{"formula": "ordered Hf0.75Zr0.25O2", "sg": "P1, triclinic", "xc": "r²SCAN", "static relative permittivity": 18.3}